r2SCAN gives hexagonal Tm3Pd2Hg3 (P-62m) (remark: 4f moments left out) a total spin moment of 0.00 μB per formula unit. optPBE-vdW predicts that tetragonal TbIr2Si2 (P4/nmm) (remark: other calculations of this phase find no net moment) has a magnetic moment of 5.94 μB per formula unit. PBE gives tetragonal CoCu (P4/mmm) a total magnetic moment of 1.75 μB per formula unit. r2SCAN predicts that VRh2Pd2 (Cmcm) has a magnetic moment of 0.00 μB/formula unit. vdW-DF-cx predicts that rhombohedral GeSe (R3m) has a net moment per formula unit of 0.00 μB. r2SCAN+rVV10 gives monoclinic CrVTe4 (P2/m) a total spin moment per formula unit of 5.00 μB. r2SCAN gives hexagonal Ba7Hg31 (P-6m2) a total spin moment of 0.00 μB/formula unit. r2SCAN+rVV10 gives tetragonal Ta5Bi2Te2 (P4/mmm) a total spin moment per formula unit of 0.00 μB. r2SCAN predicts that tetragonal Li2SrTiS4 (I-42m) has a net moment of 0.00 μB/formula unit. PBEsol gives CrTiHfN3 (I4mm) (remark: another spin order may be lower) a total spin moment of 2.07 μB per formula unit. PBE gives tetragonal Fe2Co3Ni3 (P-4m2) (remark: another spin order may be lower) a total spin moment of 11.91 μB per formula unit. r2SCAN+U gives monoclinic Cu5MnO4 (C2/m) a magnetic moment per formula unit of 0.00 μB. PBE predicts that hexagonal PrPdSn (P-62m) (remark: 4f moments left out) has a net moment per formula unit of 0.00 μB. r2SCAN predicts that MgGa2 (Fd-3m) has a magnetic moment of 0.00 μB per formula unit. PBEsol gives TaRuNi4 (F-43m) (remark: another spin order may be lower) a net magnetic moment of 1.10 μB/formula unit. r2SCAN gives rhombohedral Cs2U3PuO12 (R-3m) a net magnetic moment of 4.00 μB/formula unit.